Task: estimate the r2SCAN+rVV10 result for KNO₃ (P4₃32, cubic).
Answer: volume of the conventional unit cell 717.8 Å³ and number of formula units Z 4

Q: What does r2SCAN+U give for CrO₆Pt₂Ti (Pm, monoclinic)?
A: The volume of the conventional unit cell is 216.4 Å³ and the number of formula units Z is 2.